DFT results

Calculations on Yb2AlGe2 in P4/mbm, #127 with r²SCAN yield a shear modulus of 55 GPa and an elastic modulus (E) of 130 GPa. With r²SCAN, we obtain for Y2Ni2Al in Immm, #71 a shear modulus of 38 GPa and an elastic modulus (E) of 100 GPa. With r²SCAN, we obtain for BaAlReO6 in P312, #149 (nonmagnetic calculation) a shear modulus of 42 GPa and an elastic modulus (E) of 111 GPa. With r²SCAN, we obtain for EuBeSi in P63/mmc a shear modulus of 60.2 GPa and an elastic modulus (E) of 138 GPa. Calculations on Gd2MgNi2 in P4/mbm, #127 with r²SCAN yield a shear modulus of 26 GPa and an elastic modulus (E) of 70 GPa. With r²SCAN, we obtain for BaAuPb in P63/mmc, #194 a shear modulus of 20 GPa and an elastic modulus (E) of 53 GPa. Calculations on Pt2ZrIn in Fm-3m, #225 with PBE yield a shear modulus of 23 GPa and an elastic modulus (E) of 67 GPa. Calculations on TbScTa2O8 in P2 with r²SCAN yield a shear modulus of 50.9 GPa and an elastic modulus (E) of 136 GPa.